DFT results

compound  symmetry  theory  plasma frequency [eV]  rms Fermi velocity [×10⁵ m/s]  resistivity times mean free path [×10⁻¹⁶ Ω m²]  lowest plasma frequency [eV]  highest plasma frequency [eV]  resistivity times mean free path along best axis [×10⁻¹⁶ Ω m²]
Cr3CoB3  Cmcm  r2SCAN meta-GGA  1.95  1.59  23.8  1.35  2.55  14.9